DFT results

crystal; space group; theory; isochoric heat capacity (50 K) [J/(mol K)]; isochoric heat capacity (100 K) [J/(mol K)]; isochoric heat capacity (200 K) [J/(mol K)]; isochoric heat capacity (298 K) [J/(mol K)]; isochoric heat capacity (600 K) [J/(mol K)]; isochoric heat capacity (1000 K) [J/(mol K)]
C4H6FN3Zn; I-42d; r2SCAN+rVV10; 30; 70; 123; 159; 240; 297
MoCdTeO6; #113; r2SCAN+rVV10; 42.3; 89.1; 143.1; 172.8; 207.0; 217.8
InTaS2; P-6m2; r²SCAN; 31.2; 53.6; 80.0; 89.6; 97.2; 98.8
orthorhombic SiSe2; Ibam; r2SCAN+rVV10; 25.8; 41.7; 58.8; 66.0; 72.3; 73.8